DFT results

r²SCAN run on CaGaF6 (#225) finished: density of states at the Fermi energy = 1.08 per eV per atom
r²SCAN run on Co3SnB (#221), (111) surface finished: work function Φ = 4.70 eV
r2SCAN+rVV10 run on K2Ge2Se5 (#11) finished: E_f = -0.79 eV per atom
r²SCAN run on Y5VB6C3 (#156) finished: incompressibility = 165 GPa
an optimally tuned hybrid (PBE-based) run on kesterite-type Ag2ZnGeS4 finished: tuned fraction of short-range exact exchange = 27.3 %, WF spread Ω for the orbital used to tune the hybrid = 2.21 Å²
r²SCAN run on Y2Zn5Si (#63) finished: incompressibility = 90 GPa
r²SCAN run on BaCu2SnS4 (P3121), at 300 K finished: κ_lat = 1.9 W/m·K, isotopically pure lattice thermal conductivity = 1.9 W/m·K, lattice contribution to the thermal conductivity with 100 nm grains = 1.2 W/m·K, thermal diffusivity of the lattice = 1.1 mm²/s, constant-volume volumetric heat capacity ρc_v = 1.66 MJ/(m³ K), anharmonic phonon line width in % of frequency (heat-capacity-weighted average) = 4.3
r2SCAN+U run on Sr2CoO4 (#12) finished: nearest-neighbour bond length d(Co–O) = 1.78 angstrom, nearest-neighbour bond length d(Sr–O) = 2.45 angstrom
r²SCAN run on Tb4RhIn (#216) finished: ε″ (interband, 3 eV) = 13, ε″ (interband, 5 eV) = 7.1
r²SCAN run on ordered TaW0.5Mo0.5 (#225) finished: 5d-projected electron count per Ta site in the occupied bands = 3.9, occupied Ta 5d band center relative to the Fermi level = -2.06 eV, 5d-projected electron count per W site in the occupied bands = 5.0, occupied W 5d band center relative to the Fermi level = -1.96 eV, 4d-projected electron count per Mo site in the occupied bands = 5.3, occupied Mo 4d band center relative to the Fermi level = -1.99 eV
r2SCAN+rVV10 run on C4H3Cl4O4Rb (#2) finished: elastic tensor component C44 = 5.4 GPa, elastic tensor component C55 = 7.3 GPa, elastic tensor component C66 = 5.4 GPa, elastic tensor component C14 = -1.4 GPa, elastic tensor component C15 = -0.2 GPa, elastic tensor component C16 = 0.1 GPa
PET-OMat-S (machine-learned potential) run on Ti2PtSi2 (#127) finished: incompressibility = 162 GPa
r2SCAN+U shifted to the HSE06 gap run on TlMn3(BO3)4 (#5) finished: refractive index n for 589 nm light polarised normal to (001) = 2.10, n (E ∥ a, λ = 589 nm) = 2.26, index of refraction for b-polarized light (589 nm) = 2.42
PBEsol+DMFT run on Co5Al4 (I4/mmm) finished: largest screened d-shell local moment in the paramagnetic phase = 0.391 μ_B, largest instantaneous d-shell magnetic moment = 1.424 μ_B, quasi-particle mass in units of the bare band mass = 1.680
r2SCAN+rVV10 run on C2H4N8O2Zn (#15) finished: 3d-projected electron count per Zn site in the occupied bands = 10, occupied Zn 3d band center relative to the valence band maximum = -3.61 eV, 2p-projected electron count per C site in the occupied bands = 2.5, occupied C 2p band center relative to the valence band maximum = -5.70 eV, 2p-projected electron count per O site in the occupied bands = 5.1, occupied O 2p band center relative to the valence band maximum = -3.44 eV
GGA-PBEsol run on ordered Hg0.25Zn0.75S0.75Te0.125Se0.125 (#6) finished: mixing energy relative to HgZn3S3Te and HgZn3S3Se in the R3m structure = 0.354 meV per atom
HSE06+D3 run on SiAs2Te4 (#166) finished: crystal density = 6.48 g/cm^3, energy above the lowest-energy combination of other phases = 86 meV per atom
r²SCAN run on ordered Hf0.5Ti0.5Si2 (#22), +2.4% biaxial strain in the (001) plane finished: mean density of states in a window of roughly ±0.2 eV centred on EF = 0.334 states/eV per atom, mean in-plane normal stress in the tension-positive convention = 6.525 GPa
HSE06 + spin-orbit coupling run on Cs2PtH4 (#136), free carriers (electrons) finished: Seebeck coefficient at 900 K and a carrier concentration of 1e+18 cm⁻³ = -806 uV/K, Seebeck coefficient at 900 K and a carrier concentration of 1e+19 cm⁻³ = -607 uV/K, Seebeck coefficient at 900 K and a carrier concentration of 1e+20 cm⁻³ = -409 uV/K, Seebeck coefficient at 900 K and a carrier concentration of 1e+21 cm⁻³ = -211 uV/K
r²SCAN run on MgIr3Al2 (#123) finished: reflectance at a wavelength of 450 nm = 44 %, reflectance at a wavelength of 550 nm = 45 %, reflectance at a wavelength of 633 nm = 44 %, reflectance at a wavelength of 650 nm = 44 %
GGA-PBEsol run on MgTaN2 (#141) finished: softest optical mode frequency at q = 0 (negative if unstable) = 119.0 cm-1
r²SCAN run on Pd5B2/Si(111) contact finished: γ_int = -0.22 J/m2
r²SCAN run on amorphous InGaZnO4, Sb on In's site, mean over sites (remark: the same calculation in HSE06 failed its lab check; a learned potential made the glass) finished: double donor level (1+/2+) above Ev = 1.68 eV, donor level (0/1+) above Ev = 0.98 eV, transition level (0/2+) above Ev = 1.33 eV
r²SCAN run on VNiPt2 (#123) finished: density of states at the Fermi level with spin-orbit coupling = 0.83 per eV per atom, atomisation energy per atom including spin-orbit effects = 5.32 eV per atom